Calculated properties

RPBE against the same mixture relaxed again predicts that the Y-Rh compound YRh5 [#191] (compare: mixture) has an E_RPBE(compound) − E_RPBE(competing-phase mixture) of 72 meV/atom.